monoclinic Si<sub>4</sub>CN<sub>4</sub> [P2<sub>1</sub>] was studied in r²SCAN, where its magnetic moment equals 0.00 μB/formula unit.

Within LAK, tetragonal BeMg<sub>2</sub>P<sub>2</sub> [P-4m2] is found to have a net moment per formula unit of 0.00 μB.

Within PBEsol+SOC, trigonal CoCa<sub>2</sub>O<sub>3</sub> [P-3m1] (remark: another spin order may be lower) is found to have a magnetic moment per formula unit of 3.00 μB.

Within r²SCAN, monoclinic Hf<sub>12</sub>O<sub>23</sub> [Cm] is found to have a net magnetic moment of 0.00 μB per formula unit.

monoclinic barium pernitride [C2/c] was studied in r²SCAN, where its total spin moment equals 0.00 μB/formula unit.

Within r²SCAN, hexagonal LaSr<sub>4</sub>Li<sub>12</sub> [P-6m2] is found to have a magnetic moment of 0.00 μB per formula unit.

Within HSE06, Cs5CuNi2Al2O10 [P1] (remark: the magnetic order is undecided) is found to have a magnetic moment per formula unit of 0.00 μB.

orthorhombic HfCrO<sub>5</sub> [C222<sub>1</sub>] was studied in r²SCAN+rVV10, where its magnetic moment per formula unit equals 0.00 μB.

Within r²SCAN, LiMnNiSn [F-43m] is found to have a total spin moment of 4.06 μB per formula unit.

monoclinic VSe<sub>2</sub>O<sub>6</sub> [P2<sub>1</sub>/c] was studied in r²SCAN+U, where its net magnetic moment equals 1.00 μB/formula unit.

Within LDA, trigonal Ni<sub>2</sub>Ir<sub>4</sub>Fe<sub>3</sub>Si<sub>3</sub> [P-3m1] (remark: another spin order may be lower) is found to have a magnetic moment of 10.12 μB/formula unit.

Within r²SCAN, pyrite cobalt disulfide is found to have a magnetic moment of 1.00 μB/formula unit.